Calculated properties

tetragonal MgLaAgSi₂ in I-4m2
functional: HSE06
cell volume: 203.3 Å³
number of formula units Z: 2